With r2SCAN+rVV10 and r2SCAN, we obtain for triclinic AlGaZnTe3Se in P1 (remark: signs depend on the cell's orientation) a piezoelectric stress coefficient (e21) of 0.00 C/m², a piezoelectric stress coefficient (e22) of 0.03 C/m², a piezoelectric stress coefficient (e23) of 0.02 C/m², a piezoelectric stress coefficient (e24) of 0.00 C/m², a piezoelectric stress coefficient (e25) of -0.05 C/m² and a piezoelectric stress coefficient (e26) of -0.01 C/m².
Calculations on monoclinic VCsP2S7 in C2 with r2SCAN and HSE06 (remark: signs depend on the cell's orientation) yield a piezoelectric stress coefficient (e34) of -0.03 C/m² and a piezoelectric stress coefficient (e36) of -0.01 C/m².